Calculated properties

formula & space group & case & functional & lattice constant a [Å] & b [Å] & lattice parameter c [Å] & average distance from the impurity site to the 4 nearest atoms [Å] & lattice volume change on a per-atom basis [%] \\
\hline
F6GeTe2Zn3 & C2 & Bi replacing Te (Bi(Te)), 25% Bi & r2SCAN & 13.08 & 7.238 & 4.416 & 2.702 & 2.161 \\